crystal & symmetry & system & method & result \\
\hline
(0 1 0) monoclinic Ni(VO)2(PO4)2 surface & No. 14 & terminated by half a layer of O, with V beneath, from the bulk band edges & HSE & surface electron affinity 3.9 eV \\
orthorhombic Nd2Zn5Sn & No. 63 & - & r²SCAN & interband ε2 (3 eV) 17; interband ε2 (5 eV) 7.8 \\
rhombohedral LaBiO3 & No. 161 & - & r²SCAN & mean on site force constant (La) 186 N/m; mean on site force constant (Bi) 207 N/m; mean on site force constant (O) 116 N/m \\
Ti2TaSn & P42/mmc & - & LDA & density of states within about 0.2 eV of the Fermi level 1.685 states/eV per atom \\
BaHg2F8 & C2 & - & r2SCAN shifted to the HSE06 gap & refractive index at long wavelengths 1.84; electronic permittivity 3.39; refractive index at 589 nm 2.04; birefringence at long wavelengths 0.406; birefringence at 589 nm 0.682; onset of direct absorption at 1 per μm 2.32 eV \\
Mg5TaIr6 & Immm & - & r²SCAN & unscreened plasma energy of free electrons 5.50 eV; least unscreened plasma energy over polarisations 4.82 eV; lowest plasmon 19.35 eV; plasmonic quality −ε1/ε2 at 633 nm 0.02; sunlight absorbed by an opaque piece 39 %; daylight through a 10 nm film 25 % \\
monoclinic CuZnGe2O6 & No. 15 & - & r2SCAN+U & largest spin moment within a sphere 0.74 μB \\
rhombohedral Ca4Mg3 & No. 148 & neutral missing Ca atom (V(Ca)) (next to 2 Ca and 6 Mg), 28-atom supercell & AM05 & density of states within about 0.4 eV of the Fermi level 0.925 states/eV per atom \\